DFT results

With r2SCAN+rVV10, we obtain for CsRbCu4F12 in P21 a crystallographic density D$_x$ of 4.59 g/cc, an energy above the convex hull of competing phases of -2 meV/atom and an energy of cohesion of 3.76 eV/atom. Calculations on orthorhombic TaTe$_3$ in Cmcm with r2SCAN+D4 yield a crystallographic density D$_x$ of 8.61 g/cc, an energy above the convex hull of competing phases of 20 meV/atom and a Fermi-level density of states of 0.43 per eV per atom. Calculations on rhombohedral SnMo$_3$Se$_8$ in R$\bar{3}$ with r²SCAN yield a crystallographic density D$_x$ of 6.572 g/cc, an average nearest-neighbor distance ⟨d$_{NN}$⟩ of 2.584 Å, a lattice parameter a of 9.094 Å, a unit-cell parameter c of 10.99 Å and a ⟨d⟩ from the Sn site to its 6 NNs of 2.871 Å. With r2SCAN+rVV10, we obtain for Ge$_{0.24}$Se$_{0.76}$ glass (remark: a learned potential made the glass) a dens. of 4.117 g/cc, a Young modulus of 13.678 GPa, an average coordination number of 2.480, an average nearest-neighbor bond length of 2.376 Å and a formation energy of -0.136 eV/atom. With r²SCAN, we obtain for Na2OsF7 in C2/m a crystallographic density D$_x$ of 3.83 g/cc, an energy above the convex hull of competing phases of 106 meV/atom and an energy of cohesion of 4.01 eV/atom. With r²SCAN, we obtain for Zr4Ta9C11 in P1 a crystallographic density D$_x$ of 11.70 g/cc, an energy above the convex hull of competing phases of 0 meV/atom, an energy of cohesion of 8.25 eV/atom and a Fermi-level density of states of 0.25 per eV per atom. Calculations on cubic ordered HgSe$_{0.75}$S$_{0.25}$ in P$\bar{4}$3m with r2SCAN+rVV10 yield a crystallographic density D$_x$ of 7.91 g/cc, an energy above the convex hull of competing phases of 32 meV/atom, an energy of cohesion of 1.99 eV/atom and a Fermi-level density of states of 0.01 per eV per atom. With r²SCAN, we obtain for monoclinic DyZr$_3$N$_2$ in P2$_1$/c a crystallographic density D$_x$ of 7.43 g/cc, an energy above the convex hull of competing phases of 60 meV/atom and a Fermi-level density of states of 0.45 per eV per atom. Calculations on tetragonal FePd$_6$Au in I4$_1$/amd with r²SCAN yield a crystallographic density D$_x$ of 12.33 g/cc, an energy above the convex hull of competing phases of 26 meV/atom, an energy of cohesion of 4.19 eV/atom and a Fermi-level density of states of 0.62 per eV per atom. With LAK, we obtain for Sr18Zn35Si3P34 in P3m1 a crystallographic density D$_x$ of 4.33 g/cc and an energy above the convex hull of competing phases of 29 meV/atom. With r2SCAN+rVV10, we obtain for rhombohedral Ca$_2$PCl in R$\bar{3}$m a crystallographic density D$_x$ of 2.43 g/cc, an energy above the convex hull of competing phases of 17 meV/atom and an energy of cohesion of 4.28 eV/atom. Calculations on monoclinic ordered Cd$_{0.25}$Zn$_{0.75}$O in Cm with r²SCAN yield a crystallographic density D$_x$ of 5.979 g/cc, an average nearest-neighbor distance ⟨d$_{NN}$⟩ of 1.998 Å, a lattice parameter a of 12.20 Å, a length of lattice vector b of 3.315 Å, a unit-cell parameter c of 5.782 Å and an angle β between the conventional lattice vectors a and c of 117.8 degrees.